| Compound | Space group | System | Method | Remark | Result |
|---|---|---|---|---|---|
| Bi2Te2Se | R-3m | - | strained cells' levels (r²SCAN, without spin-orbit coupling) | - | deformation potential constant for holes 5.7 eV |
| Pd3Au4Zn2 | Immm, no. 71 | - | r²SCAN | - | formation enthalpy -0.23 eV atom⁻¹ |
| C6H7BrO3 | P212121, no. 19 | - | r²SCAN+rVV10 | - | CBM effective mass 2.50 m_0 |
| Ba5Fe4S11 | Pmn21, no. 31 | - | r²SCAN+rVV10 and HSE06 | - | maximum thickness-shear electromechanical coupling coefficient k² 0.7 %; highest e31,f under substrate clamping 0.15 C m⁻²; largest energy harvesting figure of merit e31,f²/ε 0.19 GPa |
| PbTi2O6 | Pbcn | - | G0W0@r²SCAN (with r²SCAN's spin-orbit coupling added) | - | smallest direct bandgap in single-shot GW (G₀W₀) with spin–orbit effects 3.36 eV; calculated G₀W₀+SOC gap difference Eg(direct) − Eg(fundamental) 0.11 eV |
| Ga19Sn5SbO40 | Cm, no. 8 | - | r²SCANh | - | calculated Eg 1.82 eV |
| BiSn2Cl7 | C2/c, no. 15 | - | r²SCAN+rVV10 | - | Bader partial charge averaged over Bi sites 1.76 e; Bader partial charge averaged over Sn sites 1.32 e; Bader partial charge averaged over Cl sites -0.63 e |
| rubidium tetracyanoplatinate | Imma, no. 74 | - | r²SCAN | - | energy separation between the two highest valence bands 0.83 eV |
| Mn2O(PO4) | P-1 | - | r²SCAN+U shifted to the HSE06 gap | - | calculated onset energy in excess of the band gap Eg 0.03 eV; direct-transition absorption onset at α = 10 × 10⁴ cm⁻¹ 2.12 eV; absorption coefficient at 589 nm from direct transitions 7.4 per μm; theoretical maximum power conversion efficiency of a 0.5 μm thick solar cell from direct absorption 24.5 % |
| CsKTeSe | P3m1, no. 156 | - | TASK | - | calculated Eg 1.67 eV |
| Ta4Ru5Zn | P4/mmm | - | r²SCAN | - | volume 15.3 Å³/atom |
| Ti2TaSn | Cmcm | - | r²SCAN | - | imaginary dielectric function ε2 (interband only) at 0.5 eV 67; imaginary dielectric function ε2 (interband only) at 0.75 eV 46; imaginary dielectric function ε2 (interband only) at 1 eV 32; imaginary dielectric function ε2 (interband only) at 1.25 eV 30; imaginary dielectric function ε2 (interband only) at 1.5 eV 26; imaginary dielectric function ε2 (interband only) at 2 eV 20 |
| V3Si on Si(001), with segregated Ag | - | - | r²SCAN | - | interface energy per unit area 1.22 J/m2 |
| MoNiPdPt | P4mm | - | r²SCAN | - | imaginary dielectric function ε2 (interband only) at 3 eV 19; imaginary dielectric function ε2 (interband only) at 5 eV 7.1 |
| Ba2UO3N | Immm, no. 71 | - | r²SCAN | - | me* along b 0.86 m_0; electron effective mass along the a axis 0.93 m_0; electron effective mass along the c axis 1.1 m_0 |
| Gd3Ni6Ga2 | Im-3m, no. 229 | - | r²SCAN | - | Gd 5d projected DOS at the Fermi level (states/eV per Gd atom) 0.39; Gd 4f projected DOS at the Fermi level (states/eV per Gd atom) 0.016; Ni 3d projected DOS at the Fermi level (states/eV per Ni atom) 0.26; Ga 4s projected DOS at the Fermi level (states/eV per Ga atom) 0.018; Ga 4p projected DOS at the Fermi level (states/eV per Ga atom) 0.41 |
| ZrBr3 | P63/mcm | - | r²SCAN+rVV10 | - | principal component of the electric field gradient at the zirconium site -12.5 ×10²¹ V/m²; ηQ(Zr) 0.00; absolute value of the nuclear quadrupole coupling constant of zirconium 53.2 MHz; highest-frequency Zr NQR line 16.0 MHz; principal component of the electric field gradient at the bromine site -10.1 ×10²¹ V/m²; ηQ(Br) 0.75 |
| K3MnO3 | P21/c, no. 14 | - | r²SCAN+U | - | convex hull distance ΔE_hull 0.0 meV/atom; calculated density 2.89 g/cm³ |
| CaYCuS3 | Pnma, no. 62 | - | r²SCAN shifted to the HSE06 gap | - | zero-frequency electronic refractive index 2.46; high-frequency dielectric constant 6.05; refractive index n (λ = 589 nm) 2.62; birefringence in the long-wavelength limit 0.056; birefringence (λ = 589 nm) 0.050; direct-transition absorption onset at α = 1 × 10⁴ cm⁻¹ 2.82 eV |
| ZrTi2Ni9 | R-3m, no. 166 | conduction electrons | HSE06+SOC | - | Seebeck coefficient α for a doping density of 1e+18/cm³ at 300 K -5 μV K⁻¹; Seebeck coefficient α for a doping density of 1e+19/cm³ at 300 K -5 μV K⁻¹; Seebeck coefficient α for a doping density of 1e+20/cm³ at 300 K -5 μV K⁻¹; Seebeck coefficient α for a doping density of 1e+21/cm³ at 300 K -5 μV K⁻¹ |
| Ba2MnB6O12 | R-3, no. 148 | (0001) surface, outermost layer Ba, subsurface B3O6, from the bulk band edges | r²SCAN+U | - | surface ionization potential 3.96 eV |
| Sr4BiAsO | I4mm, no. 107 | (103) surface | r²SCAN+rVV10 | may be polar | surface energy γ 0.95 J/m2 |
| HfMn3Pt12 | P4/mmm, no. 123 | - | r²SCAN | - | ρλ along the worst axis 15.2 ×10⁻¹⁶ Ω m²; spin polarization of the current 10 % |
| cadmium telluride | - | arsenic incorporated on the tellurium sublattice | HSE | the host may rearrange around As_Te(+1) | net spin moment at charge +1 0 Bohr magnetons |